Simulation summary

r²SCAN predicts that MnBaSi2S6 [C2/c, #15] has an average phonon frequency of the Ba atoms of 84 cm⁻¹, an average phonon frequency of the Mn atoms of 123 cm⁻¹, an average phonon frequency of the Si atoms of 375 cm⁻¹ and an average phonon frequency of the S atoms of 241 cm⁻¹. r²SCAN predicts that AlCaSr [Pnma, #62] has an absolute value of the nuclear quadrupole coupling constant of calcium of 1.58 MHz, a highest-frequency Ca NQR line of 0.332 MHz, an Al-site Vzz of 2.09 ×10²¹ V/m², an EFG asymmetry parameter η at the Al site of 0.28, an absolute value of the nuclear quadrupole coupling constant of aluminum of 7.42 MHz and a highest-frequency Al NQR line of 2.19 MHz. r2SCAN+rVV10 with HSE06 band edges gives a vacant bismuth site in Bi4Au3La3 [I-43d, #220] a charge-state transition level (+/0) referenced to the VBM of 0.48 eV, a charge-state transition level (+/0) under the CBM of 0.29 eV, a charge-state transition level (0/-) referenced to the VBM of 0.56 eV and a charge-state transition level (0/-) under the CBM of 0.21 eV. r²SCAN predicts that A15 Nb3Al [Pm-3n] has a 4d-projected local density of states at the Fermi level per eV per niobium atom of 1.82 and a 3p-projected local density of states at the Fermi level per eV per aluminum atom of 0.49.